Within r²SCAN, Mg4Ni3Cu (space group P4/mmm, No. 123) is found to have an interband contribution to ε2 at 0.5 eV of 105, an interband contribution to ε2 at 0.75 eV of 33, an interband contribution to ε2 at 1 eV of 21, an interband contribution to ε2 at 1.25 eV of 15, an interband contribution to ε2 at 1.5 eV of 13 and an interband contribution to ε2 at 2 eV of 12.

Within r²SCAN, Ta2Pd (space group P4/nmm, No. 129) is found to have an interband contribution to ε2 at 0.5 eV of 43, an interband contribution to ε2 at 0.75 eV of 37, an interband contribution to ε2 at 1 eV of 34, an interband contribution to ε2 at 1.25 eV of 23, an interband contribution to ε2 at 1.5 eV of 27 and an interband contribution to ε2 at 2 eV of 26.

Within r²SCAN, Fe2AlGe (space group P4/mmm, No. 123) is found to have an interband contribution to ε2 at 3 eV of 14 and an interband contribution to ε2 at 5 eV of 10.

SrIrInGa (space group R3m, No. 160) was studied in r²SCAN, where its interband contribution to ε2 at 0.5 eV equals 18, its interband contribution to ε2 at 0.75 eV equals 43, its interband contribution to ε2 at 1 eV equals 42, its interband contribution to ε2 at 1.25 eV equals 35, its interband contribution to ε2 at 1.5 eV equals 22 and its interband contribution to ε2 at 2 eV equals 13.

Within r²SCAN, LaCu2Ga5 (space group Immm) is found to have an interband contribution to ε2 at 0.5 eV of 77, an interband contribution to ε2 at 0.75 eV of 53, an interband contribution to ε2 at 1 eV of 39, an interband contribution to ε2 at 1.25 eV of 40, an interband contribution to ε2 at 1.5 eV of 40 and an interband contribution to ε2 at 2 eV of 34.

Within r²SCAN, YNi2Sn3 (space group I4/mmm, No. 139) is found to have an interband contribution to ε2 at 0.5 eV of 76, an interband contribution to ε2 at 0.75 eV of 38, an interband contribution to ε2 at 1 eV of 24, an interband contribution to ε2 at 1.25 eV of 20, an interband contribution to ε2 at 1.5 eV of 20 and an interband contribution to ε2 at 2 eV of 18.

Within r²SCAN, Ni9PdAl2 (space group P4/mmm, No. 123) is found to have an interband contribution to ε2 at 3 eV of 9.2 and an interband contribution to ε2 at 5 eV of 6.6.

Within r²SCAN, ScTiS (space group P4/nmm, No. 129) is found to have an interband contribution to ε2 at 0.5 eV of 18, an interband contribution to ε2 at 0.75 eV of 34, an interband contribution to ε2 at 1 eV of 26, an interband contribution to ε2 at 1.25 eV of 22, an interband contribution to ε2 at 1.5 eV of 17 and an interband contribution to ε2 at 2 eV of 11.

Within r²SCAN, ZrRh3Ga2 (space group P-3m1) is found to have an interband contribution to ε2 at 3 eV of 16 and an interband contribution to ε2 at 5 eV of 13.

Within r²SCAN, ScVFe4 (space group F-43m) is found to have an interband contribution to ε2 at 0.5 eV of 34, an interband contribution to ε2 at 0.75 eV of 47, an interband contribution to ε2 at 1 eV of 43, an interband contribution to ε2 at 1.25 eV of 37, an interband contribution to ε2 at 1.5 eV of 43 and an interband contribution to ε2 at 2 eV of 23.

TmRhIn (space group P-62m) was studied in r²SCAN, where its interband contribution to ε2 at 0.5 eV equals 100, its interband contribution to ε2 at 0.75 eV equals 72, its interband contribution to ε2 at 1 eV equals 38, its interband contribution to ε2 at 1.25 eV equals 28, its interband contribution to ε2 at 1.5 eV equals 18 and its interband contribution to ε2 at 2 eV equals 12.

U2Co2In (space group P4/mbm, No. 127) was studied in r²SCAN, where its interband contribution to ε2 at 3 eV equals 17 and its interband contribution to ε2 at 5 eV equals 11.